First-principles data

According to DFT-HSE06, monoclinic FeCsI<sub>2</sub>Br [C2/m] (remark: another spin order may be lower) has a net magnetic moment of 4.0 μB/formula unit.

According to DFT-HSE06, Pb2Te3O8 [Cmcm] has a net magnetic moment of 0.00 μB/formula unit.

According to PBE+U, cubic MnCu<sub>6</sub>O<sub>8</sub> [Fm-3m] has a net magnetic moment of 2.71 μB/formula unit.

According to DFT-r2SCAN, NaBrO3 [R3c] has a net magnetic moment of 0.00 μB/formula unit.

At the DFT-r2SCAN level, tetragonal intermetallic Sc2OsAl [P4/mmm] shows a net magnetic moment of 0.00 μB/formula unit.

According to rev-vdW-DF2+SOC, trigonal NiSrBaF<sub>6</sub> [P3m1] (remark: another spin order may be lower) has a net magnetic moment of 2.00 μB/formula unit.

According to r2SCAN+D4, tetragonal uranium disilicide (USi<sub>2</sub>) [I4<sub>1</sub>/amd] has a net magnetic moment of 2.40 μB/formula unit.

At the LDA (VWN) level, tetragonal Mn<sub>2</sub>MgB<sub>2</sub> [I4/mmm] (remark: another spin order may be lower) shows a net magnetic moment of 0.81 μB/formula unit.

At the AM05 level, spinel cadmium chromium sulfide [Fd-3m] shows a net magnetic moment of 6.00 μB/formula unit.

According to DFT-r2SCAN, tetragonal TiBaO [P4/nmm] (remark: the magnetic order is undecided) has a net magnetic moment of 1.66 μB/formula unit.

According to DFT-HSE06, orthorhombic Al<sub>4</sub>CrHf [Pmma] (remark: other calculations of this phase find no net moment) has a net magnetic moment of 1.91 μB/formula unit.

According to PBE+U, rhombohedral RhNiCa<sub>3</sub>O<sub>6</sub> [R-3c] (remark: another spin order may be lower) has a net magnetic moment of 1.00 μB/formula unit.